Simulation summary

According to r2SCAN+rVV10, an orthorhombic LaGaO3(100)/orthorhombic SrHfO3(001) stack has a work of separation of 3.18 J/m², a d_min (film–substrate) of 1.94 Å and a dipole-induced potential shift at the interface of 0.12 eV. At the r2SCAN+rVV10 level, a body-centered cubic Li(100)/cubic LaS(100) stack shows a work of separation of 0.784 J/m², a d_min (film–substrate) of 2.34 Å and a ΔΦ (Li relative to LaS) of 1.04 eV. According to r2SCAN+rVV10, a rhombohedral La4Ti3O12(01-12)/orthorhombic BaCO3(100) stack has a work of separation of 1.16 J/m², a d_min (film–substrate) of 2.41 Å and a dipole-induced potential shift at the interface of -1.66 eV. At the r2SCAN+rVV10 level, a hexagonal BN(0001)/rhombohedral NaHF2(01-12) stack shows a work of separation of 0.23 J/m², a d_min (film–substrate) of 2.86 Å and a dipole-induced potential shift at the interface of -0.11 eV. At the r2SCAN+rVV10 level, a cubic ScPdSb(110)/tetragonal SnO2(110) stack shows a work of separation of 1.68 J/m², a d_min (film–substrate) of 2.01 Å and a dipole-induced potential shift at the interface of -1.52 eV. At the r2SCAN+rVV10 level, a 3C-Ag(100)/cubic SnTe(100) stack (remark: this method failed a lab check: work of separation) shows a work of separation of 1.09 J/m². At the r2SCAN+rVV10 level, a cubic Fe(110)/orthorhombic CaZrO3(001) stack, lattice match 2 (remark: this method failed a lab check: work of separation) shows a work of separation of 1.69 J/m². At the r2SCAN+rVV10 level, Cmcm ZrSi2(010) on P42/nmc ZrO2(001) (remark: this method failed a lab check: work of separation) shows a work of separation of 2.38 J/m².